Compound; Space group; Functional; Remark; Result
Hf4NiGe; I422; PBEsol; -; conventional cell volume (Z = 2) 217.6 Å³
W3MoCr2; P4/mmm; PET-OMat-S (machine-learned potential); -; "conventional cell volume 87.65 Å³; number of formula units Z 1"
ErAu2; I4/mmm; r2SCAN; -; "conventional cell volume 121.3 Å³; number of atoms in the cell 6; volume per atom 20.22 Å³"
rock salt InSe; Fm-3m; PBEsol; -; conventional cell volume (Z = 4) 195.5 Å³
CaIr2Zn4; I4/mmm; PET-OMAD-S (machine-learned potential); -; "conventional cell volume (14 atoms) 216.0 Å³; volume per atom 15.43 Å³"
ScTa2Al4; I4/mmm; r2SCAN; -; "conventional cell volume 247.0 Å³; number of formula units Z 2"
SbN; R3m; r2SCAN; -; "conventional cell volume (hexagonal axes) 117.5 Å³; number of atoms in the cell 6; volume per atom 19.59 Å³"
Pd; -; r2SCAN; -; conventional cell volume (4 atoms) 59.89 Å³
L12 FeCu3; -; LDA; not the ground state; "conventional cell volume 43.86 Å³; number of formula units Z 1"
La4W5ReO24; P1; HSE06; -; "conventional cell volume 1043 Å³; number of atoms in the cell 68"
CSn3O8; R3m; PBEsol; -; "conventional cell volume (hexagonal axes) 813.7 Å³; number of atoms in the cell 36; volume per atom 22.60 Å³"
Zn3PbSe4; Pm-3m; HISS; -; conventional cell volume (Z = 1) 171.9 Å³
Nb2CoNiSi4; Pm; r2SCAN; -; conventional cell volume (Z = 1) 104.4 Å³
IrPtPd2Si4; Pm; PBE; -; conventional cell volume (8 atoms) 119.9 Å³
Si4As2O11; P3m1; r2SCAN+rVV10; -; conventional cell volume (17 atoms) 267.6 Å³
PdNi6In3Sn2; P-3m1; r2SCAN; -; "conventional cell volume 178.2 Å³; number of formula units Z 1"
cubic K2SnCl6; Fm-3m; SevenNet-0 (machine-learned potential); -; conventional cell volume (Z = 4) 1082 Å³
IrMgIn3; Pm-3m; PET-OMat-S (machine-learned potential); -; "conventional cell volume 141.8 Å³; number of formula units Z 1; volume per atom 28.35 Å³"
SnGeSSe3; P3m1; PET-OMat-S+D3(BJ) (machine-learned potential); -; "conventional cell volume 139.7 Å³; number of atoms in the cell 6; volume per atom 23.29 Å³"
Zr5ScVTe2; Amm2; r2SCAN; -; "conventional cell volume 391.5 Å³; number of formula units Z 2"
ZrTiSiN; R3m; LDA; -; conventional cell volume (hexagonal axes, 12 atoms) 161.8 Å³
Li2MnAlTe4; I-4; PBE; -; "conventional cell volume 487.7 Å³; number of atoms in the cell 16"
TiVCN; P4/mmm; PET-OMat-S (machine-learned potential); -; "conventional cell volume 37.72 Å³; number of formula units Z 1"
InAlN2; P3m1; optB88-vdW; -; "conventional cell volume 53.57 Å³; number of formula units Z 1"
ordered Sn0.5Ge0.5O2; I4_1md; PBE; -; "conventional cell volume 267.6 Å³; number of atoms in the cell 24"
CsLi2UCl6; C2/c; r2SCAN+U; -; "conventional cell volume 1282 Å³; number of formula units Z 4"
Mn5Rh7Sb2; R-3m; r2SCAN+rVV10; -; "conventional cell volume (hexagonal axes) 615.7 Å³; number of atoms in the cell 42"
YCo4Sn; Cmmm; HSEsol; -; "conventional cell volume 190.7 Å³; number of atoms in the cell 12; volume per atom 15.89 Å³"
CoMnO4; P2/m; r2SCAN+U+rVV10; -; "conventional cell volume 61.26 Å³; number of atoms in the cell 6; volume per atom 10.21 Å³"
TaHf2N3; P-6m2; PET-OMat-S (machine-learned potential); -; "conventional cell volume 69.37 Å³; number of atoms in the cell 6"
YTiPO; P4/nmm; SevenNet-l3i5 (machine-learned potential); -; "conventional cell volume 139.0 Å³; number of formula units Z 2"
SrSnSe2; R-3m; LDA; -; "conventional cell volume (hexagonal axes) 335.6 Å³; number of formula units Z 3; volume per atom 27.97 Å³"